Simulation summary

K2GaF5 [P4/mmm, tetragonal], on the lattice of K2AlF5
functional: DFT (r2SCAN)
minimum optical phonon frequency ω_min at the Γ point (imaginary modes negative): 92.48 cm^-1
mean electronic dielectric constant ε_∞: 1.904
directionally averaged long-wavelength refractive index: 1.380
n_e − n_o: 0.022

Pt4AgTiCu4 [Pmmm], -1.5% biaxial strain in the (100) plane
functional: DFT (r2SCAN)
minimum optical phonon frequency ω_min at the Γ point (imaginary modes negative): 44.74 cm^-1

Na2PtI6 [R-3]
functional: rVV10
minimum optical phonon frequency ω_min at the Γ point (imaginary modes negative): 35.99 cm^-1

HfVSn [I4/mmm, tetragonal]
functional: DFT (PBEsol)
minimum optical phonon frequency ω_min at the Γ point (imaginary modes negative): 76.47 cm^-1

V4Rh4Ga2BiSb [I-4, tetragonal]
functional: PET-MAD-S 1.6 (machine-learned potential)
minimum optical phonon frequency ω_min at the Γ point (imaginary modes negative): 73.42 cm^-1

stannite CuZn2InS4 [I-42m], +2.4% uniaxial strain along [110], other dimensions held
functional: PET-MAD-S 1.6 (machine-learned potential)
minimum optical phonon frequency ω_min at the Γ point (imaginary modes negative): 78.96 cm^-1

GaAl5NAs5 [P3m1]
functional: DFT (r2SCAN)
minimum optical phonon frequency ω_min at the Γ point (imaginary modes negative): -27.69 cm^-1

cristobalite-type PNO [I2_12_12_1, orthorhombic], +2% biaxial strain in the (010) plane, other dimensions held
functional: DFT (PBEsol)
minimum optical phonon frequency ω_min at the Γ point (imaginary modes negative): 196.6 cm^-1